Computed values

Within r2SCAN, Sr3Cu3(PO4)4 (space group P2_1/c) is found to have a gap slope with pressure of 1.2 meV/GPa, a calculated gap slope with log volume of -0.08 eV, a calculated least direct gap slope with log volume of -0.17 eV, a log moment slope with log volume of 0.07 and a hydrostatic bulk modulus of 69.5 GPa.